Compound, Space group, Theory, Result
InBr₃ (indium(III) bromide), "C2/m, #12", LDA, volume of the conventional unit cell (Z = 4) 466.4 Å³
Na₂C₂ (sodium carbide), "P2₁/c, #14", r²SCAN, volume of the conventional unit cell 143.7 Å³; number of formula units Z 2
Hf2ZrGeO8, Pmm2, MACE-MPA-0 (machine-learned potential), volume of the conventional unit cell (12 atoms) 134.5 Å³
Sc₂BiSbTe₆, "Pm, #6", SevenNet-0+D3(BJ) (machine-learned potential), volume of the conventional unit cell 303.4 Å³; number of atoms in the cell 10
RbNi₂P₂, "I4/mmm, #139", r2SCAN+rVV10, volume of the conventional unit cell 192.1 Å³; number of formula units Z 2
FeIn₃, "P4₂/mnm, #136", PBEsol, volume of the conventional unit cell (16 atoms) 326.5 Å³
HgAs₂, "I4₁22, #98", r²SCAN, volume of the conventional unit cell (Z = 4) 313.4 Å³; volume per atom 26.12 Å³
AgCu, "Pm3̄m, #221", WC, volume of the conventional unit cell (2 atoms) 28.39 Å³
AuGaTeSe, "I2₁2₁2₁, #24", vdW-DF3-opt2, volume of the conventional unit cell 442.3 Å³; number of formula units Z 4
Ca₂AsH, "P4/nmm, #129", r²SCAN, volume of the conventional unit cell (8 atoms) 159.1 Å³
MoAl, "Pmma, #51", LDA, volume of the conventional unit cell 58.95 Å³; number of atoms in the cell 4
KLaHf₂Se₆, "P4/mmm, #123", PBEsol, volume of the conventional unit cell 270.4 Å³; number of formula units Z 1